Calculated properties

With r²SCAN, we obtain for Ra$_{2}$LaIrO$_{6}$ (Fm$\bar{3}$m) an ε$_{2}$^inter(3 eV) of 1.4 and an ε$_{2}$^inter(5 eV) of 0.75. Calculations on MoCrNiRh (Pmmm) with r²SCAN yield an ε$_{2}$^inter(0.5 eV) of 52, an ε$_{2}$^inter(0.75 eV) of 50, an ε$_{2}$^inter(1 eV) of 46, an ε$_{2}$^inter(1.25 eV) of 46, an ε$_{2}$^inter(1.5 eV) of 49 and an ε$_{2}$^inter(2 eV) of 45. With r2SCAN+rVV10, we obtain for CsCl-type YSb (Pm-3m) an ε$_{2}$^inter(3 eV) of 15 and an ε$_{2}$^inter(5 eV) of 7.8. With r²SCAN, we obtain for La$_{2}$Pd (Pnma) an ε$_{2}$^inter(3 eV) of 8.8 and an ε$_{2}$^inter(5 eV) of 7.2. With r²SCAN, we obtain for Y$_{2}$TiRh$_{4}$P$_{3}$ (P$\bar{4}$m2) an ε$_{2}$^inter(0.5 eV) of 45, an ε$_{2}$^inter(0.75 eV) of 30, an ε$_{2}$^inter(1 eV) of 21, an ε$_{2}$^inter(1.25 eV) of 17, an ε$_{2}$^inter(1.5 eV) of 17 and an ε$_{2}$^inter(2 eV) of 16. Calculations on CaCuGa4 (Cmcm) with r²SCAN yield an ε$_{2}$^inter(3 eV) of 13 and an ε$_{2}$^inter(5 eV) of 5.0. Calculations on IrZn$_{2}$Si (P6$_{3}$/mmc) with r²SCAN yield an ε$_{2}$^inter(3 eV) of 11 and an ε$_{2}$^inter(5 eV) of 9.9. With r²SCAN, we obtain for TaWIr$_{6}$ (P4/mmm) an ε$_{2}$^inter(3 eV) of 34 and an ε$_{2}$^inter(5 eV) of 15. Calculations on La$_{2}$Mg$_{6}$Zn$_{3}$ (P$\bar{6}$2m) with r²SCAN yield an ε$_{2}$^inter(0.5 eV) of 103, an ε$_{2}$^inter(0.75 eV) of 77, an ε$_{2}$^inter(1 eV) of 52, an ε$_{2}$^inter(1.25 eV) of 27, an ε$_{2}$^inter(1.5 eV) of 19 and an ε$_{2}$^inter(2 eV) of 15. Calculations on Cs$_{3}$Ag$_{2}$PdCl$_{9}$ (P$\bar{3}$m1) with r2SCAN+rVV10 yield an ε$_{2}$^inter(3 eV) of 0.54 and an ε$_{2}$^inter(5 eV) of 0.67. With r2SCAN+rVV10, we obtain for CsRhIrSb$_{2}$ (I$\bar{4}$m2) an ε$_{2}$^inter(3 eV) of 7.1 and an ε$_{2}$^inter(5 eV) of 7.0. Calculations on Sc$_{3}$Pt$_{2}$Si$_{3}$ (Cmcm) with r²SCAN yield an ε$_{2}$^inter(3 eV) of 12 and an ε$_{2}$^inter(5 eV) of 10. With r²SCAN, we obtain for Li$_{2}$ZnGe (P6$_{3}$/mmc) an ε$_{2}$^inter(3 eV) of 25 and an ε$_{2}$^inter(5 eV) of 7.2. With r²SCAN, we obtain for Y$_{3}$Cu$_{4}$As$_{4}$O$_{2}$ (I4/mmm) an ε$_{2}$^inter(3 eV) of 9.2 and an ε$_{2}$^inter(5 eV) of 7.7. With r²SCAN, we obtain for MgTiCo2 (Fm-3m, #225) an ε$_{2}$^inter(3 eV) of 21 and an ε$_{2}$^inter(5 eV) of 5.9. Calculations on SrPt$_{2}$Ge (Pnma) with r²SCAN yield an ε$_{2}$^inter(3 eV) of 12 and an ε$_{2}$^inter(5 eV) of 6.2. With r²SCAN, we obtain for Sr2Pd4AuGe3 (P-4m2) an ε$_{2}$^inter(0.5 eV) of 68, an ε$_{2}$^inter(0.75 eV) of 46, an ε$_{2}$^inter(1 eV) of 32, an ε$_{2}$^inter(1.25 eV) of 21, an ε$_{2}$^inter(1.5 eV) of 17 and an ε$_{2}$^inter(2 eV) of 9.3. With r²SCAN, we obtain for Ca$_{6}$Au$_{5}$P (Immm) an ε$_{2}$^inter(0.5 eV) of 62, an ε$_{2}$^inter(0.75 eV) of 32, an ε$_{2}$^inter(1 eV) of 19, an ε$_{2}$^inter(1.25 eV) of 17, an ε$_{2}$^inter(1.5 eV) of 15 and an ε$_{2}$^inter(2 eV) of 10. With r²SCAN, we obtain for Ca$_{2}$Pt$_{7}$Al$_{12}$ (P$\bar{6}$) an ε$_{2}$^inter(0.5 eV) of 61, an ε$_{2}$^inter(0.75 eV) of 40, an ε$_{2}$^inter(1 eV) of 42, an ε$_{2}$^inter(1.25 eV) of 37, an ε$_{2}$^inter(1.5 eV) of 25 and an ε$_{2}$^inter(2 eV) of 18. Calculations on K$_{3}$Hg$_{4}$ (Immm) with r²SCAN yield an ε$_{2}$^inter(0.5 eV) of 36, an ε$_{2}$^inter(0.75 eV) of 12, an ε$_{2}$^inter(1 eV) of 7.2, an ε$_{2}$^inter(1.25 eV) of 4.6, an ε$_{2}$^inter(1.5 eV) of 4.5 and an ε$_{2}$^inter(2 eV) of 1.7. With r²SCAN, we obtain for Mo$_{3}$Rh$_{3}$Pt$_{2}$ (Pmmm) an ε$_{2}$^inter(3 eV) of 25 and an ε$_{2}$^inter(5 eV) of 7.9. Calculations on Sc4RhAg2In (R-3m) with r²SCAN yield an ε$_{2}$^inter(3 eV) of 12 and an ε$_{2}$^inter(5 eV) of 8.3. With r²SCAN, we obtain for YCu$_{4}$In$_{6}$ (I$\bar{4}$2m) an ε$_{2}$^inter(0.5 eV) of 71, an ε$_{2}$^inter(0.75 eV) of 62, an ε$_{2}$^inter(1 eV) of 50, an ε$_{2}$^inter(1.25 eV) of 38, an ε$_{2}$^inter(1.5 eV) of 36 and an ε$_{2}$^inter(2 eV) of 33. With r²SCAN, we obtain for PtAu2In6 (Immm) an ε$_{2}$^inter(0.5 eV) of 43, an ε$_{2}$^inter(0.75 eV) of 31, an ε$_{2}$^inter(1 eV) of 23, an ε$_{2}$^inter(1.25 eV) of 16, an ε$_{2}$^inter(1.5 eV) of 11 and an ε$_{2}$^inter(2 eV) of 13.